DFT results

Ga2SbAs (space group P-6m2, No. 187) by SevenNet-l3i5 (machine-learned potential) -> volume of the unit cell 269.7 Å³, number of formula units Z 3, volume per atom 22.48 Å³
Ga2ZrMg (space group P4/mmm, No. 123) by LAK -> conventional cell volume (4 atoms) 73.79 Å³
CaHf2Ir3 (space group P4/mmm) by r2SCAN meta-GGA -> unit cell volume (6 atoms) 110.5 Å³
BeCO3 (space group P1) by r²SCAN+rVV10 -> volume of the unit cell 44.20 Å³, number of formula units Z 1, volume per atom 8.840 Å³
LuCu7O12 (space group Im-3) by r2SCAN meta-GGA -> unit cell volume 374.8 Å³, number of formula units Z 2
Cr3Nb2Ta2 (space group P3m1, No. 156) by r2SCAN meta-GGA -> conventional cell volume (7 atoms) 107.7 Å³, volume per atom 15.38 Å³
manganese monogermanide (space group P4/mmm, No. 123) by r2SCAN meta-GGA -> unit cell volume 30.48 Å³, number of atoms in the cell 2
rutile molybdenum dioxide (space group P42/mnm, No. 136) by MACE-MPA-0 (machine-learned potential) -> volume of the unit cell 73.19 Å³, number of atoms in the cell 6, volume per atom 12.20 Å³
NbGe (space group P213, No. 198) by r2SCAN meta-GGA -> unit cell volume (8 atoms) 135.4 Å³, volume per atom 16.93 Å³
PbSnGe2 (space group Pmm2, No. 25) by MACE-MPA-0 (machine-learned potential) -> unit cell volume (4 atoms) 122.2 Å³
ordered Sn0.25Si0.75 (space group Fmm2, No. 42) by DFT-LDA -> cell volume 380.4 Å³, number of atoms in the cell 16
Sc2Si3O9 (space group P63/mcm, No. 193) by r2SCAN meta-GGA -> unit-cell volume 335.7 Å³, number of atoms in the cell 28